We ran r2SCAN, harmonic, at constant volume on Al2W3N6 (Cm) and found that its harmonic heat capacity C_V at 298 K (r2SCAN) is 180 J/(mol K).

Measurements on Al2MgO4 (spinel, Fd-3m) find a heat capacity of 116 J/(mol K). We ran r2SCAN, harmonic, at constant volume on Al2MgO4 (I-42m, #121) and found that its harmonic heat capacity C_V at 298 K (r2SCAN) is 113.4 J/(mol K).

We ran r2SCAN, harmonic, at constant volume on pyroxene-type GaBiO3 and found that its harmonic heat capacity C_V at 298 K (r2SCAN) is 99.5 J/(mol K).

When Al4Ru3Ni (Pmmm, #47) is calculated with r2SCAN, harmonic, at constant volume, the harmonic heat capacity C_V at 298 K (r2SCAN) is 175.2 J/(mol K).

We ran r2SCAN, harmonic, at constant volume on Nb2Ba4O9 (P321, #150) and found that its harmonic heat capacity C_V at 298 K (r2SCAN) is 309 J/(mol K).

When GaTlCs6Sb4 (P2_1/m, #11) is calculated with r2SCAN, harmonic, at constant volume, the harmonic heat capacity C_V at 298 K (r2SCAN) is 295 J/(mol K).

We ran r2SCAN, harmonic, at constant volume on Sn8PbBe7As16 (I-4, #82) and found that its harmonic heat capacity C_V at 298 K (r2SCAN) is 714 J/(mol K).

When PtSi (P2_12_12_1, #19) is calculated with r2SCAN, harmonic, at constant volume, the harmonic heat capacity C_V at 298 K (r2SCAN) is 45.0 J/(mol K).